First-principles data

r2SCAN + spin-orbit coupling run on As2CaMgSr (Cmc21), p-type transport finished: highest power factor over relaxation time (300 K) = 3.3 ×10¹⁰ W/(m K² s), highest power factor over relaxation time (600 K) = 9.9 ×10¹⁰ W/(m K² s), highest power factor over relaxation time (900 K) = 20 ×10¹⁰ W/(m K² s)
PBEsol+DMFT run on CoCu2GaSc4 (R-3m), (10-10) plane strained biaxially by -1.2% finished: largest lasting moment of a d shell in the paramagnet = 0.119 μB, largest instantaneous moment of a d shell = 1.424 μB, mass enhancement of the quasiparticles = 1.045
r2SCAN+rVV10 run on rhombohedral Al2O3(01-12)/BeO(10-10) interface finished: work of separation = 1.18 J/m², shortest distance across = 1.62 Å, interface dipole = 0.00477 eV
r2SCAN with hybrid band edges run on amorphous Er0.6Al0.4O1.5 on 4H-SiC (remark: a learned potential made the glass; 4f levels left out) finished: hole barrier = 2.651 eV
r2SCAN+rVV10 run on orthorhombic lead(II) chloride finished: highest phonon frequency = 226 cm-1, mean phonon frequency = 117 cm-1, Debye temperature of the mean phonon frequency = 225 K, widest phonon gap = 0 cm-1, zero point energy = 21.8 meV/atom, isochoric specific heat at 298 K = 0.260 J/(g K); vs experiment: Debye temperature = 148.7 K (orthorhombic, single crystal, 298 K, from elastic constants, isotropic Hill average from single-crystal elastic constants, Brillouin scattering)
HSE06 run on CrMn3Na4Se8 (R-3m) finished: computed gap of one spin = 2.78 eV
DD-RSH-CAM run on 6H-zinc sulphide, zinc interstitial (remark: further charges may be stable) finished: transition level above valence band (+2/+1) = 2.80 eV, transition level below conduction band (+2/+1) = 1.31 eV, transition level above valence band (+1/0) = 3.09 eV, transition level below conduction band (+1/0) = 1.02 eV
HSE06 run on MgCdSi2P4 (I-4), interstitial H finished: transition level above valence band (+1/-1) = 1.59 eV, transition level below conduction band (+1/-1) = 0.52 eV
HSE06 run on C15H24CrN3 (R3) finished: computed band gap = 4.7 eV
r2SCAN+U run on AlCu2GaO7Sr2 (Ima2) finished: field gradient Vzz (Al) = -2.72 ×10²¹ V/m², field gradient's asymmetry (Al) = 0.11, quadrupole coupling size (Al) = 9.65 MHz, highest NQR line (Al) = 2.89 MHz
HSE06 run on half-Heusler HfIrSb (F-43m) (remark: without LO-TO splitting) finished: highest zone-center phonon frequency = 182 cm-1
r2SCAN+rVV10, from the Fermi surface run on Y5TeSe4 (C2/m) finished: mean plasma frequency = 4.37 eV